Mg₆AgGa in I4/mmm, #139 | r2SCAN meta-GGA | bandwidth of hyperbolic dispersion: 0.00 eV | absorptive part ε2 of the interband dielectric function averaged from 800 to 2500 nm: 62